Simulation summary

| formula | symmetry | method | result |
|---|---|---|---|
| CaScCuS3 | Cmcm | MACE-MPA-0 (machine-learned potential) | volume of the conventional unit cell (24 atoms) 458.1 Å³ |
| LaYAl2O6 | I-42m | WC | unit-cell volume (20 atoms) 209.8 Å³ |
| hcp lithium metal | - | r²SCAN | volume of the conventional unit cell (2 atoms) 42.25 Å³ |
| ZrCo2As2 | I4/mmm | BLYP | unit cell volume 157.8 Å³; number of atoms in the cell 10 |